{"compound": "yttrium copper arsenide YCu2As2", "space_group": "P-3m1, no. 164", "method": "r2SCAN", "ΔE_hull [meV atom⁻¹]": 27, "cohesive energy of the solid [eV atom⁻¹]": 4.25, "electronic density of states at the Fermi level N(EF) [per eV per atom]": 0.44, "unenhanced Sommerfeld coefficient γ [mJ/(mol K²)]": 5.15, "mass density [g/cm³]": 6.54}
{"compound": "FeAsS", "space_group": "Pmn21, no. 31", "measured": "FeAsS (arsenopyrite, P21/c): density 6.07 g/cm³ (natural mineral)", "method": "r2SCAN", "ΔE_hull [meV atom⁻¹]": 17, "cohesive energy of the solid [eV atom⁻¹]": 3.85, "electronic density of states at the Fermi level N(EF) [per eV per atom]": 0.09, "unenhanced Sommerfeld coefficient γ [mJ/(mol K²)]": 0.63, "mass density [g/cm³]": 6.14}
{"compound": "lanthanum lead carbide La5Pb3C", "space_group": "P63/mcm, no. 193", "method": "r2SCAN", "ΔE_hull [meV atom⁻¹]": 37, "cohesive energy of the solid [eV atom⁻¹]": 4.67, "electronic density of states at the Fermi level N(EF) [per eV per atom]": 0.74, "unenhanced Sommerfeld coefficient γ [mJ/(mol K²)]": 15.66, "mass density [g/cm³]": 7.86, "formation energy with SOC [eV atom⁻¹]": -0.724}
{"compound": "C15 ScCo2", "measured": "Sommerfeld coefficient 24.39 mJ/(mol K²) (MgCu2 type)", "method": "r2SCAN", "ΔE_hull [meV atom⁻¹]": 0.0, "cohesive energy of the solid [eV atom⁻¹]": 4.77, "electronic density of states at the Fermi level N(EF) [per eV per atom]": 0.98, "unenhanced Sommerfeld coefficient γ [mJ/(mol K²)]": 6.96, "mass density [g/cm³]": 6.60}